DFT results

formula  case  functional  remark  result
amorphous Al2O3  Si on O's site, mean over sites  HSE06  this method missed its lab check; a learned potential made the glass; only 2 of 6 sites gave a value  vertical level position in the gap measured from EV, charge change 0 to -1 6.30 eV; 0 → -1 charge transition level below the conduction band bottom, atoms fixed in the relaxed structure of charge state 0 -0.86 eV
a-Zn20Sn20O60 (at.%)  N-for-O substitution, site average  HSE06  this method missed its lab check; a learned potential made the glass  vertical level position in the gap measured from EV, charge change -1 to 0 0.55 eV; -1 → 0 charge transition level below the conduction band bottom, atoms fixed in the relaxed structure of charge state -1 1.92 eV
a-Ti33.33O66.67 (at.%)  Co at an interstitial site, site average  HSE06  this method missed its lab check; a learned potential made the glass  vertical level position in the gap measured from EV, charge change +3 to +2 2.49 eV; +3 → +2 charge transition level below the conduction band bottom, atoms fixed in the relaxed structure of charge state +3 1.75 eV; vertical level position in the gap measured from EV, charge change +2 to +3 0.21 eV; +2 → +3 charge transition level below the conduction band bottom, atoms fixed in the relaxed structure of charge state +2 4.03 eV
amorphous InGaZnO4  Re on Ga's site, mean over sites  HSE06  this method missed its lab check; a learned potential made the glass; only 2 of 6 sites gave a value  vertical level position in the gap measured from EV, charge change -1 to 0 1.87 eV; -1 → 0 charge transition level below the conduction band bottom, atoms fixed in the relaxed structure of charge state -1 0.82 eV
a-La20Al20O60 (at.%)  Hf-for-La substitution, site average  HSE06  this method missed its lab check; a learned potential made the glass; only 1 of 6 sites gave a value  vertical level position in the gap measured from EV, charge change +1 to 0 5.54 eV; +1 → 0 charge transition level below the conduction band bottom, atoms fixed in the relaxed structure of charge state +1 -0.34 eV
a-Sn33.33O66.67 (at.%)  Mo-for-Sn substitution, site average  HSE06  this method missed its lab check; a learned potential made the glass; only 1 of 6 sites gave a value  vertical level position in the gap measured from EV, charge change +2 to +1 2.64 eV; +2 → +1 charge transition level below the conduction band bottom, atoms fixed in the relaxed structure of charge state +2 -0.46 eV
a-Zr18.18Al18.18O63.64 (at.%)  vacant O site, site average  HSE06  this method missed its lab check; a learned potential made the glass; only 2 of 6 sites gave a value  vertical level position in the gap measured from EV, charge change +2 to +1 4.83 eV; +2 → +1 charge transition level below the conduction band bottom, atoms fixed in the relaxed structure of charge state +2 0.38 eV